First-principles data

With r2SCAN+D4, we obtain for Br1 Hg1 I1 in Cmc2_1, #36 a conventional cell volume of 446.0 Å³ and a number of atoms in the cell of 12.

Calculations on Mo1 Ru2 Si1 in P4/mmm, #123 with DFT-PBEsol yield a volume of the unit cell (4 atoms) of 53.02 Å³ and a volume per atom of 13.26 Å³.

Calculations on K2MnF2Cl4 in I4/mmm with rMS-RPBEl yield a conventional cell volume of 492.6 Å³ and a number of atoms in the cell of 18.

With DFT-PBE, we obtain for Ni1 P1 V2 in I-42m, #121 a cell volume V (Z = 8) of 389.1 Å³.